Computed values

Crystal & Symmetry & Theory & Unit cell volume (8 atoms) [Å³] \\
\hline
rock-salt YSe & Fm-3m & SOGGA & 182.3 \\